Q: What does PBEsol give for Au3Rh (space group Pm-3m)?
A: The unit cell volume (Z = 1) is 64.35 Å³ and the volume per atom is 16.09 Å³.

Task: estimate the PBEsol result for Ga2Al2P3As (space group R3m).
Answer: unit cell volume (hexagonal axes) 501.4 Å³, number of atoms in the cell 24 and volume per atom 20.89 Å³

Task: estimate the r2SCAN result for Sr3ZnSb2O9 (space group P-3m1).
Answer: unit cell volume (Z = 1) 193.0 Å³

Task: estimate the r2SCAN result for Ba2ZnN2 (space group I4/mmm).
Answer: unit cell volume 224.9 Å³ and number of atoms in the cell 10

Task: estimate the PET-OMat-S+D3(BJ) (machine-learned potential) result for Ti3Fe5RuSi2Ge (space group Cm).
Answer: unit cell volume 279.8 Å³, number of atoms in the cell 24 and volume per atom 11.66 Å³

Q: What does r2SCAN give for Rh5Ni3 (space group Cmmm)?
A: The unit cell volume is 205.3 Å³ and the number of formula units Z is 2.

Task: estimate the r2SCAN result for YTa3V2Fe12 (space group I-4m2).
Answer: unit cell volume (36 atoms) 493.9 Å³

Q: What does r2SCAN give for Li2EuHfF8 (space group I-4)?
A: The unit cell volume is 290.9 Å³, the number of formula units Z is 2 and the volume per atom is 12.12 Å³.

Q: What does r2SCAN give for Mg2Hg3S4Te (space group R3m)?
A: The unit cell volume (hexagonal axes) is 801.6 Å³, the number of formula units Z is 3 and the volume per atom is 26.72 Å³.

Task: estimate the r2SCAN result for Cu6Fe2GeS8 (space group P-4m2) (remark: not the ground state).
Answer: unit cell volume (17 atoms) 295.4 Å³

Task: estimate the r2SCAN result for TiTaNbAl9 (space group Cm).
Answer: unit cell volume (24 atoms) 375.8 Å³

Q: What does r2SCAN give for Na2InAlSe4 (space group I-4)?
A: The unit cell volume is 451.4 Å³ and the number of formula units Z is 2.

Task: estimate the r2SCAN+rVV10 result for Cs2TlCuF6 (space group Fm-3m).
Answer: unit cell volume (40 atoms) 713.6 Å³ and volume per atom 17.84 Å³

Task: estimate the PET-OMat-S (machine-learned potential) result for Cu2GaAlSe4 (space group Fmm2).
Answer: unit cell volume (32 atoms) 716.0 Å³

Task: estimate the SevenNet-0 (machine-learned potential) result for ScAgF4 (space group P4/mmm).
Answer: unit cell volume 79.22 Å³, number of atoms in the cell 6 and volume per atom 13.20 Å³

Q: What does PBE give for InGaN2 (space group R-3m)?
A: The unit cell volume (hexagonal axes) is 136.7 Å³, the number of formula units Z is 3 and the volume per atom is 11.39 Å³.

Q: What does PBEsol give for ScAlN2 (space group P4/mmm)?
A: The unit cell volume is 39.68 Å³ and the number of formula units Z is 1.

Task: estimate the r2SCAN+D3(BJ) result for SO2 (space group Aea2) (remark: doubtful).
Answer: unit cell volume 202.5 Å³, number of atoms in the cell 12 and volume per atom 16.87 Å³

Task: estimate the PBEsol result for Cu3In2AlO6 (space group P-3m1).
Answer: unit cell volume (Z = 1) 149.0 Å³ and volume per atom 12.41 Å³

Q: What does PET-MAD-S 1.6 (machine-learned potential) give for LiHV2O6 (space group R3)?
A: The unit cell volume (hexagonal axes) is 283.5 Å³ and the number of atoms in the cell is 30.

Task: estimate the r2SCAN+rVV10 result for Ti3Cu3Sb4 (space group P-3m1).
Answer: unit cell volume (10 atoms) 189.1 Å³ and volume per atom 18.91 Å³

Task: estimate the r2SCAN result for MgHg3 (space group Pm-3m).
Answer: unit cell volume (4 atoms) 89.32 Å³

Q: What does BEEF-vdW give for InAlGe2 (space group P4/mmm)?
A: The unit cell volume is 87.56 Å³ and the number of atoms in the cell is 4.

Q: What does r2SCAN give for TaVO5 (space group P2/m)?
A: The unit cell volume (Z = 2) is 176.5 Å³.

Q: What does PET-MAD-S 1.6 (machine-learned potential) give for MgSnCSe (space group R3m)?
A: The unit cell volume (hexagonal axes, Z = 3) is 264.3 Å³.

Q: What does SevenNet-0 (machine-learned potential) give for AlTi2NbN4 (space group R3m)?
A: The unit cell volume (hexagonal axes, 24 atoms) is 235.0 Å³ and the volume per atom is 9.791 Å³.

Q: What does r2SCAN give for RbGaSbH (space group P3m1)?
A: The unit cell volume (Z = 1) is 105.7 Å³.

Task: estimate the r2SCAN result for MnFe4Co2Pd (space group I4/mmm).
Answer: unit cell volume (Z = 2) 197.6 Å³

Q: What does PBEsol give for LuRu3B (space group Pm-3m)?
A: The unit cell volume (Z = 1) is 70.19 Å³ and the volume per atom is 14.04 Å³.

Task: estimate the WC result for WRu5Al4 (space group P4/mmm).
Answer: unit cell volume (10 atoms) 135.9 Å³

Q: What does r2SCAN give for K3Ca2HfO6 (space group C2/m)?
A: The unit cell volume is 370.6 Å³ and the number of atoms in the cell is 24.

Q: What does r2SCAN+rVV10 give for Ta2Pd (space group Fmmm)?
A: The unit cell volume (12 atoms) is 199.0 Å³.